When Ge32NSe31 [Pm-3m, No. 221] is calculated with r2SCAN, the total spin moment per formula unit is 0.00 μB.

When LiBaP [P63/mmc] is calculated with r2SCAN+rVV10, the total spin moment per formula unit is 0.00 μB.

We ran r2SCAN+D3(BJ) on V2MoZn [P4/nmm, No. 129] (remark: another spin order may be lower) and found that its total spin moment per formula unit is 1.03 μB.

We ran rev-vdW-DF2 on Sb2Si15As16S15 [P1, No. 1] and found that its total spin moment per formula unit is 0.00 μB.

We ran r2SCAN on Zr4Fe4Ge7 [I4/mmm, No. 139] and found that its total spin moment per formula unit is 0.00 μB.

We ran r2SCAN on AgBr [P63/mmc, No. 194] and found that its total spin moment per formula unit is 0.00 μB.

We ran r2SCAN on Mn2Co2Ni2SnGe [Pmmm, No. 47] and found that its total spin moment per formula unit is 10.8 μB.

When Fe5Ge3 [Im-3m] is calculated with LDA (VWN) (remark: another spin order may be lower), the total spin moment per formula unit is 3.77 μB.

When KVTeO6 [P21/m, No. 11] is calculated with r2SCAN+U, the total spin moment per formula unit is 0.00 μB.

When YIrB [P42/mmc, No. 131] is calculated with PBE, the total spin moment per formula unit is 0.00 μB.

We ran LDA on USbTe [P4/nmm, No. 129] and found that its total spin moment per formula unit is 2.50 μB.

When Ca3TeSeS [P63mc, No. 186] is calculated with r2SCAN+rVV10, the total spin moment per formula unit is 0.00 μB.